{"compound": "TiPtNiAl intermetallic", "space_group": "F-43m", "method": "PBEsol", "ΔEf [eV atom⁻¹]": -0.8}
{"compound": "LiRa4Bi3O12", "space_group": "Im-3m", "method": "r2SCAN", "me* [m0]": 0.32}
{"compound": "InAlSe3 (indium aluminum selenide)", "space_group": "Cc", "method": "PBEsol", "remark": "doubtful", "average electronic part of the relative permittivity": 7.417, "n∞ (orientational average)": 2.724}
{"compound": "Mg2NiZn3 intermetallic", "space_group": "R-3m", "method": "r2SCAN", "intraband plasma frequency [eV]": 5.68, "Fermi velocity vF (rms) [×10⁵ m/s]": 7.92, "product of electrical resistivity ρ and carrier mean free path λ [×10⁻¹⁶ Ω m²]": 12.6, "lowest plasma frequency ωp [eV]": 5.33, "highest plasma frequency ωp in any direction [eV]": 5.85, "product of resistivity and electron mean free path along the most favourable axis [×10⁻¹⁶ Ω m²]": 11.7}
{"compound": "ZnIn2SnAs4 (zinc indium tin arsenide)", "space_group": "I-42m", "system": "p-type conduction", "method": "r²SCAN+SOC", "remark": "The undoped crystal's own electrons and holes change the coefficient by 10 μV/K or more up to 10¹⁸ per cm³ at 300 K, up to 10¹⁹ at 600 K and up to 10¹⁹ at 900 K, and the second set's often at heavier doping and lower temperature too. Those values, of which some even have their sign reversed, hang on the gap, and on giving electrons and holes the same relaxation time. r2SCAN usually makes a gap too narrow. HSE06 gives these bands a gap of 0.49 eV", "maximum PF/τ at 300 K [×10¹⁰ W/(m K² s)]": 8.2, "maximum PF/τ at 600 K [×10¹⁰ W/(m K² s)]": 29, "maximum PF/τ at 900 K [×10¹⁰ W/(m K² s)]": 56}
{"compound": "YRh2Ga3 intermetallic", "space_group": "P6/mmm", "method": "r2SCAN", "bandwidth of hyperbolic dispersion [eV]": 0.00, "interband ε2 averaged over 800–2500 nm": 38}
{"compound": "ZrTi5Ir6 intermetallic", "space_group": "Immm", "method": "r2SCAN", "electric field gradient Vzz at Zr [×10²¹ V/m²]": -5.53, "Zr-site field-gradient asymmetry parameter": 0.61, "abs(CQ) for Zr [MHz]": 23.5, "highest NQR transition frequency for Zr [MHz]": 6.64}
{"compound": "AgGaP2Se6", "space_group": "P-31c", "system": "substitutional S impurity at the Se site", "method": "r²SCAN+rVV10 with HSE06 band edges", "ε(0/+) − Ev [eV]": 0.12, "Ec − ε(0/+) [eV]": 1.24}
{"compound": "zircon-type TiSiO4", "method": "PBEsol", "isotropic shear modulus μ (Hill approximation) [GPa]": 106.8, "modulus of elasticity (Hill average) [GPa]": 278.6, "single-crystal elastic constant C11 [GPa]": 406.1, "single-crystal elastic constant C12 [GPa]": 101.2, "single-crystal elastic constant C13 [GPa]": 178.1, "single-crystal elastic constant C33 [GPa]": 426.9}
{"compound": "TiCrPd4 intermetallic", "space_group": "C2/m", "method": "LDA", "remark": "not the ground state", "near-Fermi-level density of states (DOS, window half-width ≈ 0.2 eV) [states/eV per atom]": 0.773, "spin polarization ratio near the Fermi energy [%]": 5.28, "largest single-site spin moment (m_max) [μB]": 2.546}
{"compound": "RbAuI3 (rubidium gold iodide)", "space_group": "C2/m", "method": "r²SCAN+rVV10 shifted to the HSE06 gap", "refractive index nb at 589 nm": 1.32, "real part of the refractive index for E ∥ c at 589 nm": 1.42, "RI (589 nm, ⊥ bc plane)": 2.33}
{"compound": "YInSeS", "space_group": "P-6m2", "system": "conduction-band electrons", "method": "HSE06+SOC", "maximum PF/τ at 300 K [×10¹⁰ W/(m K² s)]": 13, "maximum PF/τ at 600 K [×10¹⁰ W/(m K² s)]": 28, "maximum PF/τ at 900 K [×10¹⁰ W/(m K² s)]": 43}